{"formula": "Zn2Si2P3Sb", "sg": "C2", "case": "on the lattice of Cd2Si2P3Sb", "xc": "r²SCAN", "remark": "doubtful", "static k value": 14.4}
{"formula": "MgAs4", "sg": "No. 92", "xc": "r²SCAN", "static k value": 14.5}
{"formula": "LiNO2·H2O", "sg": "No. 14", "xc": "r2SCAN and r2SCAN+rVV10", "static k value": 4.0}
{"formula": "BaMgSeSO8", "sg": "No. 146", "xc": "GGA-PBEsol", "static k value": 8.6}
{"formula": "Cs3WO3F3", "sg": "R3", "xc": "GGA-PBEsol", "static k value": 9.4}
{"formula": "BiTiNbO6", "sg": "No. 1", "xc": "r²SCAN", "static k value": 37.6}
{"formula": "CdBeSSe", "sg": "P3m1", "xc": "r2SCAN+D3(BJ)", "static k value": 8.5}
{"formula": "Bi3O3(AsO4)", "sg": "R3m", "xc": "r²SCAN", "static k value": 25.4}
{"formula": "CaAl2SiO6", "sg": "No. 9", "xc": "r²SCAN", "static k value": 8.9}
{"formula": "alpha-cristobalite GeO2", "sg": "P41212", "case": "+3% biaxial strain in the (110) plane, other dimensions held", "measured": "unstrained GeO2 (phase not stated): static permittivity 7.44 (in the basal plane, 298 K, infrared)", "xc": "GGA-PBEsol", "static k value": 5.5}
{"formula": "NdGdO3", "sg": "Pna21", "xc": "r2SCAN, with HSE06's ε∞", "static k value": 22.4}
{"formula": "LiNbO3-type zinc metastannate", "sg": "No. 161", "xc": "GGA-PBEsol", "remark": "doubtful", "static k value": 16.6}
{"formula": "BiAl(BO3)2", "sg": "No. 5", "xc": "r²SCAN", "static k value": 6.9}
{"formula": "MgAl3GeN5", "sg": "No. 31", "xc": "r²SCAN", "static k value": 8.3}
{"formula": "BaWSe4", "sg": "No. 141", "case": "-2% biaxial strain parallel to (001)", "xc": "r²SCAN", "remark": "doubtful", "static k value": 9.5}
{"formula": "Sn3(PO4)F3", "sg": "No. 146", "xc": "r²SCAN", "static k value": 15.9}